First-principles data

monoclinic Ca5AgO6 (space group C2/m) by DFT-r2SCAN => bulk over shear modulus 1.80, longitudinal sound speed 6.96 km/s, transverse sound speed 3.93 km/s, mean sound speed 4.37 km/s, Debye temperature 545 K, minimum lattice thermal conductivity 1.4 W/(m K)